Calculated properties

When U$_{2}$Tl$_{2}$O$_{7}$ in No. 12 is calculated with r2SCAN shifted to the HSE06 gap, the refractive index at long wavelengths is 2.10, the electronic permittivity is 4.41, the refractive index at 589 nm is 2.17, the birefringence at long wavelengths is 0.173, the birefringence at 589 nm is 0.173 and the Abbe number is 19. When a nanosheet of Ni$_{2}$AsSe$_{2}$ in No. 194 (4-layer-thick film) is calculated with DFT (LDA), the density of states within about 0.2 eV of the Fermi level is 0.568 states/eV per atom. When IrZr$_{3}$N in No. 63 is calculated with DFT-r2SCAN, the elastic constant (C11) is 253 GPa, the elastic constant (C12) is 156 GPa, the elastic constant (C13) is 130 GPa, the elastic constant (C22) is 271 GPa, the elastic constant (C23) is 127 GPa and the elastic constant (C33) is 302 GPa. When In$_{2}$CoSe$_{4}$ in No. 82 is calculated with r2SCAN+rVV10, the energy above hull is 0.0 meV/atom, the cohesive energy is 3.58 eV/atom and the density is 5.42 g/cm³. We ran DFT-r2SCAN on Ga$_{4}$CuAs$_{3}$S$_{2}$ in No. 119 and found that its volume is 21.1 Å³ per atom. We ran r2SCAN+DMFT at 600 K with a fixed double counting on Mn$_{3}$ScLiSi$_{8}$B$_{48}$ in No. 6 (double counting: fixed, kelvin: 600) and found that its magnetic ions' share of the states at the poorer edge of the gap by DMFT, taken as 0 if there is no gap or a wide band sets it is 0.00 %. When HgAg$_{2}$SiSe$_{4}$ in No. 121 is calculated with r2SCAN+rVV10 shifted to the HSE06 gap, the calculated onset above band gap is 0.08 eV, the onset of direct absorption at 10 per μm is 2.18 eV, the direct absorption at 589 nm is 9.0 per μm and the efficiency of an ideal solar cell 0.5 μm thick by direct absorption is 27.4 %. We ran DFT-HSE06 on BaSeHI in No. 12 and found that its calculated band gap is 4.28 eV.